Simulation summary

r²SCAN with the RPA's correction predicts that Pd3Hg (I4/mmm) has a RPA-corrected mean E_vac for a set of vacancies of 1.40 eV.